## Ti3Mn5B2 [P4/mbm, #127]
DFT-r2SCAN results
cohesive energy: 4.60 eV/atom
states at Fermi level: 0.43 per eV per atom
unenhanced Sommerfeld coefficient: 10.1 mJ/(mol K²)
density: 6.15 g/cm³

## MgIn5Sn [P4/mmm]
DFT-r2SCAN results
cohesive energy: 2.42 eV/atom
states at Fermi level: 0.41 per eV per atom
unenhanced Sommerfeld coefficient: 6.72 mJ/(mol K²)
density: 6.42 g/cm³
formation energy with spin-orbit coupling: 0.006 eV/atom

## La2Ni3RuAs4 [P-4m2, #115]
DFT-r2SCAN results
cohesive energy: 4.84 eV/atom
states at Fermi level: 0.31 per eV per atom
unenhanced Sommerfeld coefficient: 7.2 mJ/(mol K²)
density: 8.17 g/cm³

## In6Ga2Sn [C2/m]
DFT-r2SCAN results
cohesive energy: 2.51 eV/atom
states at Fermi level: 0.46 per eV per atom
unenhanced Sommerfeld coefficient: 9.72 mJ/(mol K²)
density: 6.93 g/cm³
formation energy with spin-orbit coupling: 0.079 eV/atom

## YbMn2 [Ama2]
DFT-r2SCAN results
cohesive energy: 2.86 eV/atom
states at Fermi level: 1.07 per eV per atom
unenhanced Sommerfeld coefficient: 7.59 mJ/(mol K²)
density: 7.77 g/cm³
formation energy with spin-orbit coupling: -0.047 eV/atom

## BaSr12Ca3 [P4/mmm, #123]
DFT-r2SCAN results
cohesive energy: 1.85 eV/atom
states at Fermi level: 0.84 per eV per atom
unenhanced Sommerfeld coefficient: 31.5 mJ/(mol K²)
density: 2.48 g/cm³

## Na3U2NpN6 [C2/m, #12]
DFT-r2SCAN results
cohesive energy: 5.16 eV/atom
states at Fermi level: 0.39 per eV per atom
unenhanced Sommerfeld coefficient: 11.0 mJ/(mol K²)
density: 8.00 g/cm³
formation energy with spin-orbit coupling: -1.262 eV/atom

## InGa2 [Imma]
DFT-r2SCAN results
cohesive energy: 2.63 eV/atom
states at Fermi level: 0.41 per eV per atom
unenhanced Sommerfeld coefficient: 2.88 mJ/(mol K²)
density: 6.66 g/cm³